compound; symmetry; functional; remark; min. optical phonon freq. at Γ (imag. as negative) [cm⁻¹]; mean linear expansion coefficient α at room temperature [ppm/°C]; mode-averaged Grüneisen parameter at room temperature; C_p at room temperature [J/(mol K)]; 298.15 K entropy [J/(mol K)]
LuCN2F; Cmcm; PET-OMAD-S (machine-learned potential); doubtful: it relaxed to a cell whose proportions differ from the given one's by over 8%; 83.76; 0.821; 0.052; 91.00; 106.20